trigonal PtAu₂ (space group P3̄m1) / DFT (r2SCAN) / mean Bader basin volume (Pt): 16.8 Å³ / mean Bader basin volume (Au): 16.6 Å³
tetragonal Y₅AgIn₄ (space group P4/mmm) / DFT (r2SCAN) (remark: metallic, and in good metals electrons carry most of the heat) / bulk over shear modulus: 2.21 / longitudinal sound speed: 3.96 km/s / transverse sound speed: 2.10 km/s / mean sound speed: 2.35 km/s / Debye temperature: 236 K / minimum lattice thermal conductivity: 0.52 W/(m K)
monoclinic KH₃Se₂O₈ (space group P2₁/c) / DFT (r2SCAN) / mean Bader charge (K): 0.91 e / mean Bader charge (H): 0.66 e / mean Bader charge (Se): 2.95 e / mean Bader charge (O): -1.10 e
orthorhombic Al₃BP₄ (space group Amm2) / DFT (PBEsol) / lowest optical phonon at the zone centre (negative if imaginary): 92.98 cm⁻¹
tetragonal Sr₂CuAu₃Sn₄ (space group P4̄m2) / DFT (r2SCAN) / states at Fermi level with spin-orbit coupling: 0.36 per eV per atom
trigonal Al₃N₂P (space group P3m1), +3% [0001]/[112̄0] shear strain / SevenNet-0 (machine-learned potential) / lowest optical phonon at the zone centre (negative if imaginary): 57.30 cm⁻¹
tetragonal Ca₄SSe₃ (space group P4/mmm) / DFT (r2SCAN) / density: 3.494 g/cm³ / mean distance to the nearest neighbour: 2.909 Å / lattice constant a: 4.164 Å / lattice constant c: 11.77 Å / mean distance from the Ca site to its 6 nearest neighbours: 2.944 Å
rhombohedral Mg₂CoF₆ (space group R3) / r²SCAN+U / other spins edge below the valence band top: 0.97 eV / other spins edge above the conduction band bottom: 0.94 eV
orthorhombic SrAuZn₂Sn (space group Imm2) / DFT (r2SCAN) / field gradient Vzz (Sr): 4.10 ×10²¹ V/m² / field gradient's asymmetry (Sr): 0.07 / quadrupole coupling size (Sr): 30.2 MHz / highest NQR line (Sr): 5.03 MHz / field gradient Vzz (Sn): -8.11 ×10²¹ V/m² / field gradient's asymmetry (Sn): 0.89
orthorhombic Fe₅Co₃B₈ (space group Pmm2) / PBEsol+DMFT / largest lasting moment of a d shell in the paramagnet: 0.757 μB / largest instantaneous moment of a d shell: 1.821 μB
orthorhombic CaBiO₃ (space group Pnma) / DFT (r2SCAN) / field gradient Vzz (Ca): 3.44 ×10²¹ V/m² / field gradient's asymmetry (Ca): 0.48 / quadrupole coupling size (Ca): 3.39 MHz / highest NQR line (Ca): 0.710 MHz / field gradient Vzz (Bi): -26.4 ×10²¹ V/m² / field gradient's asymmetry (Bi): 0.84
ZrO₂ (111) [Fm3̄m]/As₂Te₃ (001) [C2/m] heterojunction / r²SCAN+rVV10 with HSE06 band edges / valence offset (film less substrate): -2.89 eV / conduction offset (film less substrate): 1.44 eV